DFT results

V$_{14}$CrIr (Cmmm) by r²SCAN => magnetic moment per atom 0.04 μB per atom
Ti$_{4}$O$_{5}$N$_{2}$ (P$\bar{1}$) by r²SCAN => magnetic moment per atom 0.00 μB per atom